Formula & Space group & System & Theory & Site-to-site spread in ¹²¹Sb Mössbauer isomer shift (max − min) [mm/s] & Quadrupolar coupling at the ¹²¹Sb nucleus [mm/s] \\
\hline
orthorhombic La3Sb2Te & Immm & element: Sb & r2SCAN+rVV10 & 0.00 & 0.50 \\